Simulation summary

| Crystal | Symmetry | Theory | ΔE$_{hull}$ [meV/atom] | Cohesive energy [eV/atom] | Crystal density [g cm⁻³] | Formation energy with SOC [eV/atom] |
|---|---|---|---|---|---|---|
| Sr2PbPuO6 | P21/c | r²SCAN | 54 | 5.32 | 7.48 | -2.670 |